DFT results

[r²SCAN] monoclinic TiMo4Al (C2/m): energy of formation = -0.2 eV/atom